Calculated properties

r2SCAN+rVV10 run on Pd2Cu2Cd3Sn (space group R-3m) finished: total spin moment = 0.00 μB/formula unit
GGA-PBEsol run on LuFeNSe (space group #123) (remark: not the ground state) finished: net moment = 3.06 μB per formula unit
r²SCAN run on Y3Ni5Al19 (space group #63) finished: total spin moment per formula unit = 0.00 μB
r²SCAN run on NiPtInSb (space group #156) finished: total spin moment = 0.00 μB per formula unit
r2SCAN+rVV10 run on TlBiP2S6 (space group P21) finished: net magnetic moment = 0.00 μB per formula unit
PBE+U run on Co2CrBr6 (space group #58) finished: net magnetic moment = 0.00 μB per formula unit
HSE run on Cs2LiBiF6 (space group Fm-3m) finished: total magnetic moment = 0.00 μB per formula unit
PBEsol+SOC run on Fe3CoMn2 (space group P4/mmm) (remark: doubtful; another spin order may be lower) finished: net moment = 2.82 μB per formula unit